Calculated properties

Task: estimate the DFT-r2SCAN result for Sr2Zn5Ge (space group Cmcm).
Answer: g(E_F) 0.58 per eV per atom

Task: estimate the DFT-PBEsol result for Ga₃BNP₃ (space group No. 38).
Answer: G_Hill 75.47 GPa, Hill-averaged Young's modulus 186.2 GPa, Poisson's ratio from the Hill-averaged bulk and shear moduli 0.234, empirically estimated Vickers hardness 11.40 GPa, speed of sound (longitudinal, polycrystalline) 7.050 km/s and transverse wave speed c_T in a polycrystalline solid 4.155 km/s

Task: estimate the DFT-r2SCAN result for Ag₂AlBS₄ (space group No. 82).
Answer: directional harmonic mean hole mass ⟨1/m_h*⟩⁻¹ 0.914 m0

Q: What does r2SCAN+rVV10 give for Ba3ZrS5 (space group I4/mcm)?
A: The basal-plane hole effective mass is 1.7 m0 and the hole effective mass along [001] is 0.41 m0.

Q: What does DFT-r2SCAN give for RbB3O5 (space group P212121)?
A: The stiffness coefficient c11 is 21.9 GPa, the stiffness coefficient c12 is 11.8 GPa, the stiffness coefficient c13 is 20.2 GPa, the stiffness coefficient c22 is 65.3 GPa, the stiffness coefficient c23 is 21.9 GPa and the stiffness coefficient c33 is 124 GPa.

Task: estimate the CAM-B3LYP result for PbAt2 (space group P63mc) (-1.2% uniaxial strain along [11-20]).
Answer: calculated energy gap 4.53 eV

Task: estimate the HISS result for YTlTe₂ (space group No. 166).
Answer: calculated energy gap 1.35 eV

Q: What does rMS-RPBEl give for Ag2Au (space group Immm)?
A: The density of electronic states g(E) within roughly 0.2 eV on either side of the Fermi level is 0.267 states/eV per atom and the avg. Fermi velocity v_F is 11.45 10⁵ m/s.

Task: estimate the PET-OMat-S (machine-learned potential) result for an antimony-for-phosphorus substitution (Sb_P) (next to 1 Al, 2 Ga and 1 In) in InGa₄Al₃P₈ (space group No. 111) (substitution level 1/16).
Answer: substitutional energy 1.10 eV

Q: What does r2SCAN with HSE06 band edges give for a silicon-for-boron substitution (Si_B) in barium zirconium borate (space group No. 148)?
A: The number of unpaired electrons in the +1 charge state is 0.00, the number of unpaired electrons in the 0 charge state is 1 and the number of unpaired electrons in the -1 charge state is 0.00.

Task: estimate the DFT-r2SCAN result for MgTiIr₂ (space group No. 225) (for T = 600 K).
Answer: cubic-to-harmonic force ratio in percent at classical thermal displacements 14, Γ_4ph as a percentage of Γ_total for heat-carrying phonons 10 and percentage contribution of tunneling to thermal conductivity 1

Task: estimate the DFT-r2SCAN result for Ni₃Hg₂S₂ (space group No. 166).
Answer: B_0 77 GPa

Task: estimate the DFT-r2SCAN result for a thallium-for-silicon substitution (Tl_Si) in Si₂N₂O glass (site average) (remark: the same calculation in HSE06 failed its lab check in oxides; a learned potential made the glass).
Answer: acceptor ionization energy (1−/0) 0.36 eV and (2−/1−) charge transition level above the VBM 2.70 eV

Task: estimate the DFT-r2SCAN result for Pd₈In₂Ga (space group No. 71).
Answer: V_zz at the In nucleus -3.52 ×10²¹ V/m², In-site field-gradient asymmetry parameter 0.10, abs(C_Q) for In 65.7 MHz, frequency of the uppermost In NQR line 10.9 MHz, V_zz at the Ga nucleus 5.76 ×10²¹ V/m² and Ga-site field-gradient asymmetry parameter 0.38

Task: estimate the DFT-r2SCAN result for LuNiGa₄ (space group No. 63).
Answer: ε′(633 nm) -2.9 and absorptive part ε_2 of the complex permittivity for 633 nm light 29

Q: What does DFT-r2SCAN give for a neutral Hf vacancy in Lu4Hf3O12 (space group P-1) (site 2i at 0.15 0.6 0.33, Hf-rich)?
A: The defect formation enthalpy ΔH_f is 16.14 eV.

Task: estimate the DFT-r2SCAN result for KAgInF6 (space group C2).
Answer: E_hull 52 meV/atom, E_coh 3.62 eV/atom and mass per unit volume 3.91 g/cm^3

Q: What does r2SCAN+rVV10 give for ThSbSe (space group No. 129)?
A: The stiffness coefficient c11 is 126 GPa, the stiffness coefficient c12 is 80.1 GPa, the stiffness coefficient c13 is 53.1 GPa, the stiffness coefficient c33 is 160 GPa, the stiffness coefficient c44 is 39.8 GPa and the stiffness coefficient c66 is 61.1 GPa.

Q: What does DFT-HSE06 give for Cs3KCa2F9 (space group P-3m1)?
A: The calculated energy gap for one spin direction is 9.03 eV.

Q: What does HISS give for Ga₂AlN₂P (space group No. 44)?
A: The calculated lowest direct bandgap is 1.572 eV and the directional harmonic mean hole mass ⟨1/m_h*⟩⁻¹ is 0.429 m0.

Task: estimate the DFT-PBEsol result for TiRhPdCu (space group No. 47).
Answer: volume 13.5 Å³ per atom

Task: estimate the DFT-r2SCAN result for Ac₂H₂TeSe (space group No. 164).
Answer: calculated E_g (direct) 2.61 eV and bandgap calculated with spin–orbit coupling (SOC) 2.39 eV

Task: estimate the r2SCAN+rVV10 result for BaPa₂S₆ (space group No. 162).
Answer: E_hull 18 meV/atom, E_coh 5.77 eV/atom, mass per unit volume 4.86 g/cm^3 and E_form (SOC) -1.964 eV/atom

Task: estimate the DFT-r2SCAN result for Mg3In2 (space group R-3m).
Answer: imaginary part of the interband dielectric function at 0.5 eV 80, imaginary part of the interband dielectric function at 0.75 eV 32, imaginary part of the interband dielectric function at 1 eV 36, imaginary part of the interband dielectric function at 1.25 eV 45, imaginary part of the interband dielectric function at 1.5 eV 33 and imaginary part of the interband dielectric function at 2 eV 17

Task: estimate the DFT-PBEsol result for Cs2MgPbCl6 (space group Fm-3m).
Answer: conduction-band effective mass 0.45 m0

Task: estimate the RS-DDH+SOC result for ordered In₀.₅Ga₀.₅S (space group No. 160) (fixed InGaSe₂ cell).
Answer: calculated energy gap 1.66 eV

Q: What does r2SCAN+rVV10 give for C₈H₉IO₂ (space group No. 36)?
A: The E_hull is 241 meV/atom, the E_coh is 4.66 eV/atom, the mass per unit volume is 2.04 g/cm^3 and the E_form (SOC) is -0.166 eV/atom.

Task: estimate the DFT-r2SCAN result for Hf2Pd3Pt (space group P4mm).
Answer: average net Bader charge per Hf atom 1.83 e, average net Bader charge per Pd atom -0.82 e and average net Bader charge per Pt atom -1.20 e

Task: estimate the DFT-r2SCAN result for YScSe₂ (space group No. 166).
Answer: hyperbolic bandwidth 0.00 eV and interband ε_2 averaged over 800–2500 nm 4.3

Task: estimate the DFT-r2SCAN result for a random substitutional alloy of Pd₀.₇₅Ir₀.₂₅F₄ (space group No. 43).
Answer: ΔH_mix -8.6 meV/atom, Ω (regular solution model) -0.230 eV per shared site, net spin magnetic moment per atom 0.05 μB per atom, mass per unit volume 5.39 g/cm^3 and departure of the cell volume from Vegard's law (positive if larger) -0.1 %

Q: What does r2SCAN+rVV10 give for ordered CaTe₀.₈Se₀.₂ (space group No. 71)?
A: The rms displacement of Se along the a axis at 298 K is 0.096 Å, the u_rms(Se) along b at 298 K is 0.108 Å and the Se c-axis RMS displacement at 298 K is 0.098 Å.

Task: estimate the r2SCAN with spin–orbit coupling result for holes in nadorite (PbSbO₂Cl).
Answer: Seebeck coefficient at 900 K and a carrier concentration of 1e+18 cm⁻³ 738 μV/K, Seebeck coefficient at 900 K and a carrier concentration of 1e+19 cm⁻³ 540 μV/K, Seebeck coefficient at 900 K and a carrier concentration of 1e+20 cm⁻³ 343 μV/K and Seebeck coefficient at 900 K and a carrier concentration of 1e+21 cm⁻³ 160 μV/K